With r2SCAN, we obtain for Sc6Ni5Zn [Cmmm, No. 65] an elastic constant (C44) of 49.9 GPa, an elastic constant (C55) of 49.2 GPa and an elastic constant (C66) of 44.1 GPa.
With r2SCAN, we obtain for Ba3Au4In4 [Immm, No. 71] an elastic constant (C11) of 88.5 GPa, an elastic constant (C12) of 49.2 GPa, an elastic constant (C13) of 33.2 GPa, an elastic constant (C22) of 69.7 GPa, an elastic constant (C23) of 32.2 GPa and an elastic constant (C33) of 73.3 GPa.